Simulation summary

* PdSn: DFT (r2SCAN) relative formation volume ΔVf/V_elements -8.48 %, ΔHf -111.0 kJ/mol, signed distance to the convex hull of competing phases (negative if stable) -14.6 kJ/mol
* PtBi2: DFT (r2SCAN) relative formation volume ΔVf/V_elements -11.41 %, ΔHf -79.95 kJ/mol, signed distance to the convex hull of competing phases (negative if stable) -26.34 kJ/mol, modulus of elasticity in tension 96.900 GPa, bulk modulus B 90.3 GPa, polycrystalline shear modulus 36.7 GPa
* bulk CoSb: DFT (r2SCAN) relative formation volume ΔVf/V_elements -17.4 %, ΔHf -8.00 kJ/mol, signed distance to the convex hull of competing phases (negative if stable) 11.2 kJ/mol
* Ni2Ga with Pt on 3 of 16 Ni sites and In on 2 of 8 Ga sites: DFT (r2SCAN) (remark: it fails the test of stability) relative formation volume ΔVf/V_elements -13.3 %, ΔHf -0.322 eV/atom, signed distance to the convex hull of competing phases (negative if stable) 0.056 eV/atom
* NiAl (Ni → Cu substitution at 1 of 10 Ni sites): DFT (r2SCAN) relative formation volume ΔVf/V_elements -10.73 %, ΔHf -0.6377 eV/atom, signed distance to the convex hull of competing phases (negative if stable) 0.0021 eV/atom
* bulk Co₂Al₉: DFT (r2SCAN) relative formation volume ΔVf/V_elements -1.75 %, ΔHf -307 kJ/mol, signed distance to the convex hull of competing phases (negative if stable) -25 kJ/mol, modulus of elasticity in tension 203 GPa, bulk modulus B 116 GPa, polycrystalline shear modulus 84 GPa
* AgAl (Al → Pb substitution at 2 of 10 Al sites): DFT (r2SCAN) (remark: it fails the test of stability) relative formation volume ΔVf/V_elements 3.13 %, ΔHf 0.0666 eV/atom, signed distance to the convex hull of competing phases (negative if stable) 0.086 eV/atom
* Cu₉Al₄ with 14 of 36 Cu atoms replaced by Pt and 2 of 16 Al atoms by In: DFT (r2SCAN) (remark: it fails the test of stability) relative formation volume ΔVf/V_elements -3.62 %, ΔHf -0.5175 eV/atom, signed distance to the convex hull of competing phases (negative if stable) 0.0914 eV/atom
* Au3In2 with Pd on 6 of 12 Au sites and Sb on 2 of 8 In sites: DFT (r2SCAN) relative formation volume ΔVf/V_elements -3.74 %, ΔHf -0.354 eV/atom, signed distance to the convex hull of competing phases (negative if stable) 0.020 eV/atom
* Ni₃Sn with 7 of 18 Ni atoms replaced by Ag and 2 of 6 Sn atoms by Pb: DFT (r2SCAN) (remark: it fails the test of stability) relative formation volume ΔVf/V_elements -10.13 %, ΔHf 0.0787 eV/atom, signed distance to the convex hull of competing phases (negative if stable) 0.1895 eV/atom
* Ni₃Ga₇ with 1 of 6 Ni atoms replaced by Ag and 3 of 14 Ga atoms by Zn: DFT (r2SCAN) (remark: it fails the test of stability) relative formation volume ΔVf/V_elements -6.68 %, ΔHf -0.200 eV/atom, signed distance to the convex hull of competing phases (negative if stable) 0.073 eV/atom
* bulk FeSn₂: DFT (r2SCAN) relative formation volume ΔVf/V_elements -13.2 %, ΔHf 17.88 kJ/mol, signed distance to the convex hull of competing phases (negative if stable) 18.0 kJ/mol, modulus of elasticity in tension 125 GPa, bulk modulus B 75 GPa, polycrystalline shear modulus 51 GPa